{"formula": "WMo", "sg": "Cmm2", "case": "+3% biaxial strain in the (001) plane", "xc": "r²SCAN", "maximum distance from W to its first-shell neighbors [Å]": 2.824, "(001) out-of-plane strain [%]": -2.517}